Calculated properties

[r2SCAN meta-GGA] RhNa2K3F9 [C2/m, monoclinic]: mean Bader basin volume (K) = 19.9 Å³, mean Bader basin volume (Na) = 7.7 Å³, mean Bader basin volume (Rh) = 10.4 Å³, mean Bader basin volume (F) = 16.0 Å³
[r2SCAN meta-GGA] Hf3Sb [I-4, tetragonal]: mean Bader basin volume (Hf) = 19.7 Å³, mean Bader basin volume (Sb) = 29.7 Å³
[r2SCAN meta-GGA] AmAlRa2O5 [P21, monoclinic]: mean Bader basin volume (Ra) = 27.3 Å³, mean Bader basin volume (Al) = 3.6 Å³, mean Bader basin volume (Am) = 17.4 Å³, mean Bader basin volume (O) = 16.1 Å³
[r2SCAN meta-GGA] Sn4In7Sr [P-1, triclinic]: mean Bader basin volume (Sr) = 21.4 Å³, mean Bader basin volume (In) = 27.7 Å³, mean Bader basin volume (Sn) = 31.4 Å³
[r2SCAN meta-GGA] SnPdNb [P63/mmc, hexagonal]: mean Bader basin volume (Nb) = 15.8 Å³, mean Bader basin volume (Pd) = 18.8 Å³, mean Bader basin volume (Sn) = 19.1 Å³
[r2SCAN meta-GGA] CuRhCo2Zr8 [C222, orthorhombic]: mean Bader basin volume (Zr) = 18.4 Å³, mean Bader basin volume (Co) = 19.3 Å³, mean Bader basin volume (Rh) = 22.9 Å³, mean Bader basin volume (Cu) = 19.2 Å³
[r2SCAN meta-GGA] AlIrRhMn [F-43m, cubic]: mean Bader basin volume (Mn) = 9.5 Å³, mean Bader basin volume (Rh) = 18.1 Å³, mean Bader basin volume (Ir) = 22.1 Å³, mean Bader basin volume (Al) = 5.0 Å³
[r2SCAN meta-GGA] Sn6NiCo [C2/m, monoclinic]: mean Bader basin volume (Co) = 14.5 Å³, mean Bader basin volume (Ni) = 14.7 Å³, mean Bader basin volume (Sn) = 24.5 Å³
[r²SCAN+rVV10] BeHg2Te3 [Cmc21, orthorhombic]: mean Bader basin volume (Hg) = 28.6 Å³, mean Bader basin volume (Be) = 3.1 Å³, mean Bader basin volume (Te) = 39.6 Å³
[r2SCAN meta-GGA] Pt2RhNb [P4/mmm, tetragonal]: mean Bader basin volume (Nb) = 11.8 Å³, mean Bader basin volume (Rh) = 14.9 Å³, mean Bader basin volume (Pt) = 17.1 Å³
[r²SCAN+rVV10] Al2InCsCl8 [R-3, rhombohedral]: mean Bader basin volume (Cs) = 37.3 Å³, mean Bader basin volume (In) = 32.2 Å³, mean Bader basin volume (Al) = 4.5 Å³, mean Bader basin volume (Cl) = 35.1 Å³
[r2SCAN meta-GGA] GaZn6PdBa2 [R-3m, rhombohedral]: mean Bader basin volume (Ba) = 29.1 Å³, mean Bader basin volume (Pd) = 23.5 Å³, mean Bader basin volume (Zn) = 19.4 Å³, mean Bader basin volume (Ga) = 25.0 Å³
[r²SCAN+rVV10] SnGe3Cl8 [P1, triclinic]: mean Bader basin volume (Sn) = 26.0 Å³, mean Bader basin volume (Ge) = 20.7 Å³, mean Bader basin volume (Cl) = 31.0 Å³
[r2SCAN meta-GGA] FeLa2N2 [I4/mmm, tetragonal]: mean Bader basin volume (La) = 20.4 Å³, mean Bader basin volume (Fe) = 17.9 Å³, mean Bader basin volume (N) = 14.7 Å³
[r2SCAN meta-GGA] Ca2CrN2 [C2/m]: mean Bader basin volume (Ca) = 13.3 Å³, mean Bader basin volume (Cr) = 17.9 Å³, mean Bader basin volume (N) = 16.6 Å³
[r²SCAN+rVV10] C6H10N6O4 [P-1]: mean Bader basin volume (C) = 5.2 Å³, mean Bader basin volume (H) = 3.1 Å³, mean Bader basin volume (O) = 16.6 Å³, mean Bader basin volume (N) = 15.1 Å³
[r2SCAN meta-GGA] Sr3BO3P [P63/mmc, hexagonal]: mean Bader basin volume (Sr) = 18.9 Å³, mean Bader basin volume (B) = 1.7 Å³, mean Bader basin volume (P) = 47.5 Å³, mean Bader basin volume (O) = 15.6 Å³
[r²SCAN+rVV10] Y4CaTe5 [I4/m, tetragonal]: mean Bader basin volume (Ca) = 14.1 Å³, mean Bader basin volume (Y) = 17.4 Å³, mean Bader basin volume (Te) = 41.8 Å³
[r2SCAN meta-GGA] Pt3Mg [I4/mmm, tetragonal]: mean Bader basin volume (Mg) = 4.9 Å³, mean Bader basin volume (Pt) = 18.7 Å³
[r2SCAN meta-GGA] Mn2LaC2 [Fddd, orthorhombic]: mean Bader basin volume (La) = 19.7 Å³, mean Bader basin volume (Mn) = 10.1 Å³, mean Bader basin volume (C) = 12.7 Å³
[r2SCAN meta-GGA] Ag2NaCs3F9 [P-3m1, trigonal]: mean Bader basin volume (Cs) = 31.0 Å³, mean Bader basin volume (Na) = 8.2 Å³, mean Bader basin volume (Ag) = 13.3 Å³, mean Bader basin volume (F) = 14.5 Å³
[r²SCAN+rVV10] Zn2CdTe3 [Cc, monoclinic]: mean Bader basin volume (Cd) = 24.0 Å³, mean Bader basin volume (Zn) = 17.0 Å³, mean Bader basin volume (Te) = 40.9 Å³
[r2SCAN meta-GGA] LuKP2S6 [P-1, triclinic]: mean Bader basin volume (K) = 20.7 Å³, mean Bader basin volume (Lu) = 14.5 Å³, mean Bader basin volume (P) = 10.9 Å³, mean Bader basin volume (S) = 30.3 Å³
[r²SCAN+rVV10] AlBa4P4 [P42/nmc, tetragonal]: mean Bader basin volume (Ba) = 29.2 Å³, mean Bader basin volume (Al) = 6.4 Å³, mean Bader basin volume (P) = 39.8 Å³